When ISbSe (space group Pnma, #62) is calculated with r2SCAN+rVV10, the density is 5.67 g/cm³, the energy above competing phases is -42 meV/atom and the cohesive energy is 2.68 eV/atom. As measured, it has a density of 5.88 g/cm³ (298 K, X-ray).